DFT results

Task: estimate the GGA-PBE result for MnS (Cmc21).
Answer: magnetic moment 0.00 μB per formula unit

Q: What does GGA-PBE give for tetragonal Co4Mn5Ni (P4/mmm, tetragonal) (remark: another spin order may be lower)?
A: The magnetic moment is 20.43 μB per formula unit.